Computed values

[r2SCAN+rVV10] Sn(101)/Sc₂C(0001) interface: work of separation = 2.85 J/m², shortest distance across = 3.02 Å, contact potential = 0.129 eV
[r2SCAN+U+rVV10] C4H6CoO6 (P21/c): hole mass (at 7° from c) = 6.3 m_e, hole mass (along b) = 9.8 m_e, hole mass (at 7° from the normal to the bc plane) = 39 m_e
[r2SCAN] Os3H (R-3c): density = 21.50 g/cm³, energy above competing phases = 252 meV/atom, cohesive energy = 6.42 eV/atom, states at Fermi level = 0.45 per eV per atom
[r2SCAN with HSE06 band edges] Sc₂SeS₂ (Immm), point defect Hᵢ, in the growth environment that most promotes this defect: formation energy with Fermi level in mid gap = 1.04 eV
[r2SCAN] LaIn₂Ga₂ (I4/mmm): absorption of a small sphere in water (400 to 700 nm) = 11 μm²/μm³, absorption of a small sphere in water (700 to 1350 nm) = 3.8 μm²/μm³
[PBEsol] Cr₃Pd (Pm3̄n): Poisson's ratio (Hill average) = 0.375, longitudinal speed of sound in a polycrystal = 6.293 km/s, transverse speed of sound in a polycrystal = 2.816 km/s, elastic Debye temperature = 411.6 K
[r2SCAN] V₆Mo₅Sb (Immm): plasma frequency = 3.13 eV, rms Fermi velocity = 3.03 ×10⁵ m/s, resistivity times mean free path = 16.9 ×10⁻¹⁶ Ω m², lowest plasma frequency = 2.93 eV, highest plasma frequency = 3.36 eV, resistivity times mean free path along best axis = 14.7 ×10⁻¹⁶ Ω m²
[vdW-DF] Ba₂HfZrSi₂O₁₀ (P1̄) (remark: doubtful: the cell and its end members may not have kept one structure): energy of mixing from BaHfSiO5 and BaZrSiO5 in the C2/c structure = -5.744 meV/atom
[r2SCAN] RbInHfF₆ (P3̄1c): field gradient Vzz (F) = 3.11 ×10²¹ V/m², field gradient's asymmetry (F) = 0.60
[r2SCAN+rVV10] Pt₄Te₄SSe₃ (Cm): volume = 22.8 Å³ per atom
[r2SCAN+rVV10] CmOBr (P4/nmm): electron density of states mass = 2.3 m_e, effective density of conduction states at 300 K = 8.7e+19 per cm³, distance to the next conduction band of its spin = 0.27 eV, hole mass = 3.6 m_e, hole density of states mass = 5.5 m_e, effective density of valence states at 300 K = 3.3e+20 per cm³
[GW (G0W0@PBEsol)] Au₂GeO₃ (Cc): median energy of the optical transitions = 6.946 eV
[r2SCAN] Y₄As₃(011̄8) (R3̄m): work function = 3.44 eV
[r2SCAN] VMoRhPt (Pmmm) (remark: metallic, and in good metals electrons carry most of the heat): bulk over shear modulus = 1.84, longitudinal sound speed = 6.08 km/s, transverse sound speed = 3.41 km/s, mean sound speed = 3.80 km/s, Debye temperature = 467 K, minimum lattice thermal conductivity = 1.2 W/(m K)
[the study of a defect (r2SCAN, against HSE06's band edges)] LiBa3SiTe4I3 (P63), Sb on Te's site: defect's formation energy in mid-gap, under the growth that favours it = 2.05 eV, peak energy of the acceptor's emission = 0.97 eV
[HSE06] YPd₂Sn₂(100) (P4/nmm), 4.4 Å thick film (remark: doubtful: it includes the strain energy of another functional's geometry): surface energy = 0.90 J/m²